According to SevenNet-l3i5 (machine-learned potential), Pt2Pd5 in C2/m has an incompressibility of 196 GPa.

According to SevenNet-0 (machine-learned potential), CaNiSi2 in R3m has an incompressibility of 72 GPa.

According to r2SCAN, TaPt5 in C2/m has an incompressibility of 274 GPa.

At the r²SCAN+rVV10 level, ferrielectric CuInP2S6 shows an incompressibility of 34 GPa.